First-principles data

| crystal | space group | functional | result |
|---|---|---|---|
| KCdSb | P4/nmm | PBEsol | unit cell volume (6 atoms) 186.7 Å³ |
| TaReS2Se2 | P3m1 | r²SCAN+D3(BJ) | unit cell volume (Z = 1) 118.9 Å³ |
| La3NiIn11 | P4/mmm | r²SCAN | unit cell volume 382.0 Å³; number of atoms in the cell 15 |
| CO2 | Cc | PBEsol | cell volume V 189.0 Å³; number of formula units Z 8 |